Computed values

[Boltzmann equation in r2SCAN] ordered Mg0.8Cd0.2Se [P3m1, no. 156]: r2SCAN Boltzmann-transport lattice thermal conductivity anisotropy (highest/lowest direction) at 300 K = 2.62, lattice contribution to the thermal conductivity along the least conducting axis at 300 K, calculated by solving the BTE with the r²SCAN functional = 4.17 W/m-K, average frequency-normalised phonon linewidth at 300 K (Boltzmann transport, r2SCAN) = 1.08 %, average lattice thermal conductivity at 300 K (r2SCAN) = 8.7 W/m-K